First-principles data

At the r²SCAN level, monoclinic Mg2NiSi2 (space group C2/m) shows a mean ε2 over 800–2500 nm (interband only, no Drude term) of 23. According to a dielectric-dependent hybrid + spin-orbit coupling, Sr0.5Pb0.5TiO3/Ba0.5Pb0.5TiO3 on Ba0.5Pb0.5TiO3(001) (remark: this method failed a lab check: barrier for electrons) has an electron barrier from Sr0.5Pb0.5TiO3 into Ba0.5Pb0.5TiO3 of -0.182 eV. At the Boltzmann equation in PET-MAD, on a structure that the potential relaxed and DFT didn't level, tetragonal cadmium germanium arsenide (space group I-42d) (temperature: 300, grain: 50) shows an average κ_L at 300 K (MLIP, BTE) of 8.20 W/m·K, a largest principal value of the lattice thermal conductivity tensor at 300 K (machine learning interatomic potential, phonon BTE) of 8.34 W/m·K, a lattice contribution to the thermal conductivity at 300 K, minimized over direction (Boltzmann equation, ML interatomic potential) of 8.14 W/m·K, a ratio of largest to smallest principal lattice thermal conductivity at 300 K from the phonon Boltzmann equation with a machine-learnt potential of 1.02, an average isotopically pure lattice thermal conductivity at 300 K (BTE, machine-learning potential) of 8.31 W/m·K and an avg. phonon linewidth/frequency (300 K, BTE, ML potential) of 1.22 %. Experiment gives CdGeAs2 (I-42d) a thermal conductivity of 4.8 W/(m K) (chalcopyrite, 300 K). At the r²SCAN level, tetragonal Sr2Ag3Zn4Al (space group P-4m2) shows an EFG tensor eigenvalue V_zz for Sr of 1.81 ×10²¹ V/m², a (V_xx − V_yy)/V_zz at the Sr site of 0.05, a size of the Sr NMR quadrupolar coupling C_Q of 13.4 MHz, a highest pure quadrupole resonance frequency of strontium of 2.23 MHz, an EFG tensor eigenvalue V_zz for Al of -1.08 ×10²¹ V/m² and a (V_xx − V_yy)/V_zz at the Al site of 0.00. According to r²SCAN, orthorhombic Nb2Co3Ir3 (space group Pmmm) has a density of electronic states at ε_F of 0.56 per eV per atom. At the r²SCAN level, cubic Y2PdGa6 (space group Fm-3m) shows a plasma frequency of 4.18 eV, a Fermi velocity v_F (rms) of 7.12 ×10⁵ m/s and a product of electrical resistivity ρ and carrier mean free path λ of 21.2 ×10⁻¹⁶ Ω m². According to r²SCAN, Pd5AgAl6 (space group P2/m) has a L* of 66, a CIELAB a* (+ red, − green) of 42, a color parameter b* of -5 and a chroma C* of 43. According to LMBJ, LiTaIrIn (space group F-43m) has an orientationally averaged effective hole mass (harmonic average) of 0.346 m0. At the r2SCAN+rVV10 level, monoclinic Ag2HgCl6 (space group P2_1/c) shows a magnitude of m_s(Ag) with SOC of 0.19 μ_B. According to r2SCAN with the coupling to phonons, tetragonal LaRhGa4Ge2 (space group P4/mmm) has a γ (r2SCAN, with SOC correction if any) of 9.80 mJ/(mol K²). According to r2SCAN shifted to the HSE06 gap, hexagonal La3(TeO6)(BO3) (space group P6_3) has a direct absorption onset at α = 1 μm⁻¹ of 5.73 eV, a computed optical absorption onset relative to E_g of 0.23 eV, a direct absorption onset at α = 10 μm⁻¹ of 6.07 eV, an α_direct at λ = 589 nm of 0.00 per μm and an ideal PCE at 0.5 μm absorber thickness (direct transitions only) of 0.0 %. According to r²SCAN, Sr2Pt3AgGa4 (space group P-4m2) has a real part of the dielectric function at 633 nm of -10 and an imaginary part of the relative permittivity at 633 nm of 15. According to r²SCAN, monoclinic BaSr3Zr4O12 (space group Pm) (temp. 300 K) has a phonon frequency below which 50% of the heat is carried of 66 cm^-1 and a phonon frequency below which 90% of the heat is carried of 307 cm^-1. At the r²SCAN level, HfTiFe2Rh2Al2 (space group P-4m2) shows an elastic stiffness C11 of 374 GPa, an elastic stiffness C12 of 120 GPa, an elastic stiffness C13 of 120 GPa, an elastic stiffness C33 of 377 GPa, an elastic stiffness C44 of 127 GPa and an elastic stiffness C66 of 130 GPa. According to r2SCAN+rVV10, amorphous Ge0.21Sb0.23Te0.56 (remark: a learned potential made the glass; this method failed its lab check; its conductivities tend to be low) has an Allen–Feldman κ at 100 K of 0.154 W/m·K, an Allen–Feldman κ at 150 K of 0.161 W/m·K, an Allen–Feldman κ at 200 K of 0.163 W/m·K, an Allen–Feldman κ at 250 K of 0.165 W/m·K, an Allen–Feldman κ at 400 K of 0.166 W/m·K and an Allen–Feldman κ at 500 K of 0.166 W/m·K. According to r2SCAN+U, ZnCoMnF6 (space group P-31c) has an average volume per atom of 12 Å³ per atom. According to r²SCAN, orthorhombic TiTaO4 (space group P2_12_12) has an average volume per atom of 11 Å³ per atom. According to r²SCAN, trigonal Al2CrTe4 (space group P-3m1) has a heat of formation of -0.5 eV/atom. According to r2SCAN+D3(BJ), the hexagonal close-packed barium (0001) surface (3.6 Å thick layer) (remark: doubtful) has an E_vac − E_F of 2.1 eV. When Ba (Im-3m) is measured, the work function is 2.52 eV (approximate, photoelectric threshold). At the r²SCAN level, P on In's site next to a vacancy of In in zinc-blende InP (space group F-43m) (remark: P_In–v_In can rearrange into a lower defect) shows a (0/1-) defect level above the top of the valence band of 0.32 eV. At the r2SCAN+rVV10 level, monoclinic Cs2Sn2Se2S (space group C2/m) shows an effective mass of electrons along the crystallographic b axis of 1.4 m0, an effective electron mass at 15° to the a direction of 1.4 m0 and an electron mass 15° off the ab-plane normal of 2.7 m0. At the r²SCAN level, NdPt4In (space group F-43m) (remark: has imaginary modes; without LO-TO splitting) shows a highest Γ-point phonon frequency of 227 cm^-1. At the r2SCAN+rVV10 level, rhombohedral germanium telluride shows a (s11 + s12) at T = 0 K of 10.2 1/TPa, an elastic compliance constant s13 at T = 0 K of -5.10 1/TPa and an elastic compliance constant s33 at T = 0 K of 29.8 1/TPa. At the r²SCAN level, CaLa2Cu9 (space group R-3m) shows an EFG tensor eigenvalue V_zz for Ca of 3.42 ×10²¹ V/m², a (V_xx − V_yy)/V_zz at the Ca site of 0.00, a size of the Ca NMR quadrupolar coupling C_Q of 3.37 MHz, a highest pure quadrupole resonance frequency of calcium of 0.723 MHz, an EFG tensor eigenvalue V_zz for La of -6.56 ×10²¹ V/m² and a (V_xx − V_yy)/V_zz at the La site of 0.00.